Crystal & Space group & Theory & Result \\
\hline
CdZn4S4Se & R3m, #160 & GGA-PBEsol & cell volume V (hexagonal axes, 30 atoms) 627.4 Å³ \\
Sr4Ga2C & I41/amd & r²SCAN & cell volume V (28 atoms) 848.6 Å³ \\
Pt9Al2Ga & P-3m1 & r²SCAN & cell volume V 177.4 Å³; number of atoms in the cell 12 \\
Mg2ScNbO6 & P4/mmm, #123 & GGA-PBEsol & cell volume V (10 atoms) 123.8 Å³ \\